Formula, Space group, Functional, Result
Cr3SeI6Br, P3m1, r2SCAN+U+rVV10, theoretical 1L band gap 0.87 eV; theoretical lowest spin-allowed direct gap of the isolated layer 1.03 eV; theoretical SOC-included band gap Eg of the monolayer 0.59 eV
SnSiSe3, P21/c, r2SCAN+rVV10, theoretical 1L band gap 2.13 eV; theoretical SOC-included band gap Eg of the monolayer 2.09 eV